{"formula": "MoSeS", "sg": "No. 164", "case": "Ni-on-Mo substitution", "xc": "r2SCAN+rVV10 with HSE06 band edges", "remark": "further charges may be stable", "ZPL (e⁻ capture at q = 0) [eV]": 0.72, "structural relaxation energy after a defect of charge 0 captures an electron [eV]": 0.07, "PL peak position for radiative electron capture by the 0 charge state [eV]": 0.65, "PL FWHM (300 K, electron capture, initial charge 0) [eV]": 0.14}
{"formula": "BaGeTeO6", "sg": "No. 149", "case": "Cr-on-Te substitution", "xc": "r2SCAN with HSE06 band edges", "ZPL (e⁻ capture at q = 0) [eV]": 2.57, "structural relaxation energy after a defect of charge 0 captures an electron [eV]": 0.87, "mean phonon energy of the q → q − 1 electron-capture transition with q = 0 [meV]": 71, "S (Huang–Rhys, lower bound) for e⁻ capture at q = 0": 12.2, "classical barrier height Eb for radiationless electron capture at defect charge 0 [eV]": 0.84, "PL peak position for radiative electron capture by the 0 charge state [eV]": 1.70}
{"formula": "PtTe6", "sg": "R-3", "xc": "r2SCAN+rVV10", "lowest plasma frequency ωp along any direction [eV]": 5.55, "maximum plasma frequency over all directions [eV]": 5.68, "plasma frequency along the a axis [eV]": 5.55, "plasma frequency along the b axis [eV]": 5.55, "plasma frequency along the c axis [eV]": 5.68, "rms Fermi velocity [10⁵ m/s]": 8.51}
{"formula": "Bi3SrBa4O12", "sg": "No. 12", "xc": "r2SCAN", "calculated Eg (with SOC) [eV]": 0.00}
{"formula": "SrSeF6", "sg": "No. 166", "xc": "HSE06", "high-frequency relative permittivity": 2.66, "RI": 1.63, "optical birefringence": 0.068, "sub-bandgap reflectance": 0.058, "αe [Å³ per formula unit]": 9.17}
{"formula": "AgCa5O6", "sg": "No. 12", "xc": "r2SCAN", "stiffness coefficient c46 [GPa]": -3.6}
{"formula": "BiAcLiH", "sg": "No. 156", "xc": "r2SCAN shifted to the HSE06 gap", "ordinary refractive index at 589 nm": 3.98, "refractive index at 589 nm for light polarized along c": 4.12}
{"formula": "CaPd2PAs", "sg": "I4mm", "xc": "PBEsol", "elastic tensor component C33 [GPa]": 177.8, "elastic tensor component C44 [GPa]": 45.43, "VRH Poisson's ratio": 0.340, "aggregate compressional wave velocity VP [km s⁻¹]": 4.914, "isotropic aggregate VS [km s⁻¹]": 2.417, "elastic Debye temperature θD [K]": 312.1}
{"formula": "Ga2Sc", "sg": "No. 65", "xc": "r2SCAN", "smallest gallium–gallium separation d_min [Å]": 2.74, "dNN(Sc–Ga) [Å]": 2.80}
{"formula": "YSr2F8", "sg": "No. 2", "xc": "HSE06", "high-frequency relative permittivity": 2.49, "RI": 1.58, "optical birefringence": 0.207, "sub-bandgap reflectance": 0.050, "αe [Å³ per formula unit]": 12.0}
{"formula": "Pd4TiHf2Sb4", "sg": "No. 6", "xc": "HSE06", "maximum absolute site-projected moment within Ti spheres [μB]": 0.63}
{"formula": "RhNi3Sc2Si4", "sg": "No. 115", "xc": "r2SCAN", "(ρλ)_max (worst transport axis) [×10⁻¹⁶ Ω m²]": 17.1}
{"formula": "R3m NiS(02-21) on F-43m CdTe(110)", "xc": "r2SCAN+rVV10", "minimum distance across the interface d_min [Å]": 2.58, "interface dipole [eV]": 0.59}
{"formula": "Zr2GdF11", "sg": "No. 72", "xc": "r2SCAN", "dNN(Zr–F) [Å]": 2.04, "dNN(Gd–F) [Å]": 2.31}
{"formula": "Cu2AgFrS2", "sg": "No. 15", "case": "P-1 ordering", "xc": "PET-MAD-S 1.6 (machine-learned potential)", "remark": "doubtful: it relaxed to a cell whose proportions differ from the given one's by over 8%", "compression modulus [GPa]": 13}
{"formula": "Ba2AlNbO6", "sg": "Fm-3m", "case": "Ba vacancy", "xc": "r2SCAN with HSE06 band edges", "remark": "further charges may be stable", "unpaired electron count at charge +2": 0.00, "unpaired electron count at charge -1": 1, "unpaired electron count at charge -2": 0.00}